Computed values

trigonal Tl$_{2}$S in P$\bar{3}$m1
functional: HSE06+D3
density: 8.42 g/cm³
energy above competing phases: 20 meV/atom
observed: Tl2S (carlinite, R-3): density = 8.55 g/cm³ (calculated from X-ray cell)

rhombohedral NiCr$_{2}$GeO$_{6}$ in R3
functional: r2SCAN+U
density: 5.73 g/cm³
energy above competing phases: 32 meV/atom

orthorhombic Ac$_{2}$PtN$_{3}$ in Immm
functional: r2SCAN+rVV10
density: 11.36 g/cm³
cohesive energy: 5.71 eV/atom
states at Fermi level: 0.285 per eV per atom

hexagonal FeB$_{2}$ in P6/mmm
functional: DFT-r2SCAN
density: 5.28 g/cm³
energy above competing phases: 161 meV/atom
cohesive energy: 5.70 eV/atom
states at Fermi level: 0.35 per eV per atom

KLu(C2O4)2·4H2O in I41/a
functional: r2SCAN+rVV10
density: 2.79 g/cm³

HfTiO4 in I-4m2
functional: DFT-r2SCAN
density: 6.33 g/cm³
observed: HfTiO4 (Pbcn): density = 7.21 g/cm³

monoclinic Rb$_{2}$CrO$_{3}$ in P2$_{1}$/m
functional: r2SCAN+U
density: 3.91 g/cm³
energy above competing phases: 41 meV/atom

tetragonal RuPdAl$_{2}$ in P4/mmm
functional: DFT-r2SCAN
density: 7.95 g/cm³
energy above competing phases: -11 meV/atom
cohesive energy: 5.30 eV/atom
states at Fermi level: 0.19 per eV per atom

glassy Sn$_{0.64}$Si$_{0.24}$Ga$_{0.12}$O$_{1.94}$
functional: r2SCAN+rVV10
remark: a learned potential made the glass
density: 5.299 g/cm³
Young's modulus: 98.877 GPa
mean coordination of the cations: 5.174
mean bond length: 1.962 Å
formation energy: -2.009 eV/atom

glassy Al$_{0.54}$Ba$_{0.25}$Si$_{0.16}$Sr$_{0.05}$O$_{1.43}$
functional: r2SCAN+rVV10
remark: a learned potential made the glass
density: 3.73 g/cm³

RbKMgSb in P4/nmm
functional: DFT-r2SCAN
density: 2.62 g/cm³
cohesive energy: 1.98 eV/atom

InGa3N4 in P3m1
functional: DFT-r2SCAN
density: 6.370 g/cm³
mean distance to the nearest neighbour: 1.962 Å
lattice constant a: 3.267 Å
lattice constant c: 10.72 Å
mean distance from the N site to its 4 nearest neighbours: 2.006 Å

CrB-type ScSi in Cmcm
functional: DFT-r2SCAN
density: 3.35 g/cm³
energy above competing phases: -78 meV/atom
cohesive energy: 5.22 eV/atom
states at Fermi level: 0.49 per eV per atom
observed: density = 3.363 g/cm³ (X-ray)

orthorhombic Ag$_{2}$TiSnO$_{6}$ in Cmmm
functional: r2SCAN+rVV10
density: 6.45 g/cm³
energy above competing phases: 107 meV/atom
cohesive energy: 4.75 eV/atom
states at Fermi level: 0.06 per eV per atom

glassy In$_{0.05}$Ge$_{0.21}$Se$_{0.74}$
functional: r2SCAN+rVV10
remark: a learned potential made the glass
density: 4.308 g/cm³
Young's modulus: 15.776 GPa
mean coordination: 2.560
mean bond length: 2.414 Å
formation energy: -0.179 eV/atom

glassy Al$_{0.52}$Mg$_{0.25}$P$_{0.23}$O$_{1.605}$
functional: r2SCAN+rVV10
remark: a learned potential made the glass
density: 2.918 g/cm³
Young's modulus: 109 GPa
mean coordination of the cations: 4.51
mean bond length: 1.813 Å
formation energy: -2.97 eV/atom

orthorhombic TaCrB$_{2}$ in Amm2
functional: DFT-r2SCAN
density: 10.77 g/cm³
cohesive energy: 6.53 eV/atom
states at Fermi level: 0.52 per eV per atom

monoclinic Ca$_{3}$YPt$_{4}$Cd$_{2}$ in C2
functional: DFT-r2SCAN
density: 9.118 g/cm³
mean distance to the nearest neighbour: 2.812 Å
lattice constant a: 7.396 Å
lattice constant b: 8.414 Å
lattice constant c: 7.395 Å
β of the conventional cell: 106.0 °

orthorhombic Mn$_{5}$AgGe$_{4}$ in Pmm2
functional: DFT-r2SCAN
density: 7.14 g/cm³
energy above competing phases: 200 meV/atom
cohesive energy: 3.41 eV/atom
states at Fermi level: 0.55 per eV per atom

BaLu2O4 in Cmcm
functional: DFT-r2SCAN
density: 8.72 g/cm³
energy above competing phases: 45 meV/atom
cohesive energy: 6.68 eV/atom

trigonal Sr$_{3}$Mn$_{2}$IrO$_{9}$ in P$\bar{3}$m1
functional: r2SCAN+U
density: 6.54 g/cm³

BiSb3Te6 in R3m
functional: rev-vdW-DF2
density: 6.68 g/cm³
energy above competing phases: 3 meV/atom
states at Fermi level: 0.00 per eV per atom

trigonal Ti$_{6}$Al$_{2}$O in P$\bar{3}$m1
functional: DFT-r2SCAN
density: 4.39 g/cm³
energy above competing phases: -21 meV/atom
cohesive energy: 5.15 eV/atom
states at Fermi level: 0.68 per eV per atom

γ2-Mn$_{5}$Al$_{8}$ in R3m
functional: DFT-r2SCAN
density: 4.39 g/cm³
energy above competing phases: 42 meV/atom
cohesive energy: 3.70 eV/atom
states at Fermi level: 0.39 per eV per atom